DFT results

[r2SCAN] double perovskite La2MgIrO6(010) slab, half a plane of O termination above half a plane of O, La, O, MgIr, O, La and 2 O, from the bulk band edges: surface EA = 4.12 eV